Simulation summary

cubic AlCrFeHf (space group F-43m) | DFT (r2SCAN) | calculated least direct gap slope with log volume 1.25 eV | log moment slope with log volume 1.38 | hydrostatic bulk modulus 131 GPa
monoclinic LiPaPdTe₃ (space group P2₁/m) | r²SCAN+rVV10 | calculated least direct gap slope with log volume 2.39 eV | hydrostatic bulk modulus 28.8 GPa
orthorhombic La₂O₅Sn (space group Pnma) | DFT (r2SCAN) | calculated least direct gap slope with log volume -5.29 eV | hydrostatic bulk modulus 140 GPa